Computed values

Compound & Symmetry & Theory & Maximum thickness-shear-mode (TSM) coupling coefficient k² [%] & Largest effective e_31 of a substrate-clamped film [C/m²] & Maximum harvesting FOM (e_31,f)²/(ε_0ε_r) [GPa] \\
\hline
monoclinic Ga7BN8 & No. 8 & r²SCAN & 1.6 & 0.54 & 3.2 \\
triclinic Cr4OF11 & No. 1 & r2SCAN+U and HSE06 & 0.1 & 0.06 & 0.06 \\
orthorhombic cadmium selenate (CdSeO4) & No. 31 & r²SCAN & 23.5 & 1.23 & 21.5 \\
monoclinic gallium(III) telluride (Ga2Te3) & No. 9 & r2SCAN+rVV10 and r2SCAN & 0.4 & 0.13 & 0.15 \\
monoclinic BaCoTeO6 & No. 5 & r2SCAN+U and HSE06 & 1.6 & 0.47 & 2.1 \\
BiMg2ZrO6 & R3 & r2SCAN and HSE06 & 1.9 & 0.90 & 4.4 \\
orthorhombic iron oxyfluoride (FeOF) & No. 31 & r2SCAN+U and HSE06 & 5.7 & 1.15 & 10.0 \\
Ag2ZnSiO4 & Pc & r²SCAN & 13.2 & 0.84 & 9.2 \\